DFT results

crystal	space group	theory	result
Ca3 Ga4 Mg2	C2/m	DFT (r2SCAN)	ρ × λ (worst axis) 32.8 ×10⁻¹⁶ Ω m²
Co3 Cu1 Ge4 La2	P4̄m2	DFT (r2SCAN)	ρ × λ (worst axis) 43.2 ×10⁻¹⁶ Ω m²
NbCr2P	Cmcm	DFT (r2SCAN)	ρ × λ (worst axis) 33.1 ×10⁻¹⁶ Ω m²
Mg4 Pt5 Zn1	P4/mmm	DFT (r2SCAN)	ρ × λ (worst axis) 13.3 ×10⁻¹⁶ Ω m²
Al10 Ir2 Sr1	Cmcm	DFT (r2SCAN)	ρ × λ (worst axis) 45.7 ×10⁻¹⁶ Ω m²
C2 N1 Sc2 Y2	C2/m	DFT (r2SCAN)	ρ × λ (worst axis) 170 ×10⁻¹⁶ Ω m²; spin polarization of the current 56 %
Mg1 Sr2 Zn3	Imm2	DFT (r2SCAN)	ρ × λ (worst axis) 14.6 ×10⁻¹⁶ Ω m²
La3 Te8 Y4	C2/m	r2SCAN+rVV10	ρ × λ (worst axis) 25.1 ×10⁻¹⁶ Ω m²
BaPt2Cu	R-3m	DFT (r2SCAN)	ρ × λ (worst axis) 73.0 ×10⁻¹⁶ Ω m²
Mo1 Pd1 Pt1	Pmmm	DFT (r2SCAN)	ρ × λ (worst axis) 17.8 ×10⁻¹⁶ Ω m²
TaNi2Te3	P21/m	r2SCAN+rVV10	ρ × λ (worst axis) 277 ×10⁻¹⁶ Ω m²
MgNi2In	P63/mmc	DFT (r2SCAN)	ρ × λ (worst axis) 10.9 ×10⁻¹⁶ Ω m²
Ag3 Ba1 Sn2	C2/m	DFT (r2SCAN)	ρ × λ (worst axis) 41.7 ×10⁻¹⁶ Ω m²
Ag7 La2 Mg12	P6̄	DFT (r2SCAN)	ρ × λ (worst axis) 22.9 ×10⁻¹⁶ Ω m²
Cu2 Ga1 Pt5	Pbam	DFT (r2SCAN)	ρ × λ (worst axis) 15.6 ×10⁻¹⁶ Ω m²
dicobalt nitride (Co₂N)	P3̄1m	DFT (r2SCAN)	ρ × λ (worst axis) 18.9 ×10⁻¹⁶ Ω m²
B1 Ni1 Ru2 Zr1	P4/mmm	DFT (r2SCAN)	ρ × λ (worst axis) 50.1 ×10⁻¹⁶ Ω m²; spin polarization of the current -52 %
Co3 Ni2 Rh1	Fddd	DFT (r2SCAN)	ρ × λ (worst axis) 9.60 ×10⁻¹⁶ Ω m²; spin polarization of the current 60 %
Y6MgAg5	Immm	DFT (r2SCAN)	ρ × λ (worst axis) 19.2 ×10⁻¹⁶ Ω m²
NiCuZn2	P4/mmm	DFT (r2SCAN)	ρ × λ (worst axis) 7.24 ×10⁻¹⁶ Ω m²
La3 N2 Se1	P3̄m1	DFT (r2SCAN)	ρ × λ (worst axis) 285 ×10⁻¹⁶ Ω m²
Au2 In1 Sr5	I4/mcm	DFT (r2SCAN)	ρ × λ (worst axis) 43.7 ×10⁻¹⁶ Ω m²
YAuSi2	P21/m	DFT (r2SCAN)	ρ × λ (worst axis) 55.5 ×10⁻¹⁶ Ω m²
Mn1 Ta6 W5	Immm	DFT (r2SCAN)	ρ × λ (worst axis) 14.7 ×10⁻¹⁶ Ω m²